{"compound": "monoclinic HfO2", "space_group": "P2_1/c, monoclinic", "system": "V_Hf–H_i pair", "method": "r2SCAN meta-GGA", "remark": "the host may rearrange around v_Hf–H_i(-5); v_Hf–H_i(-5) may not be converged; v_Hf(-4) may not be converged", "binding energy (positive if they attract) (v_Hf(-4) + H_i(-1) → v_Hf–H_i(-5)) [eV]": 0.08}